Computed values

When Fe3Pd6Cu2 [C2/m] is calculated with r2SCAN, the net moment is 1.0 μB per atom.
We ran r2SCAN on La3BiO7 [Cmcm] and found that its net moment is 0.0 μB per atom.
We ran r2SCAN+rVV10 on KNaPd3PtSe6 [P3m1] and found that its net moment is 0.0 μB per atom.
We ran r2SCAN on FeCo2NiPd [P-1] (P-1 ordering, 60% unlike pairs) and found that its net moment is 1.5 μB per atom.
When Y7Ni2Te2 [Imm2] is calculated with r2SCAN, the net moment is 0.1 μB per atom.
We ran r2SCAN+U on CuZnPu2O8 [Cmmm] and found that its net moment is 0.0 μB per atom.
When Mn2(CO3)3 [P1] is calculated with r2SCAN+U, the net moment is 0.0 μB per atom.
We ran HISS on a (001) film of Au3Ag6In2 (thickness ≈ 10 Å, indices referred to the ordered cell, Co substituted for the outermost Ag) and found that its net moment is 0.3 μB per atom.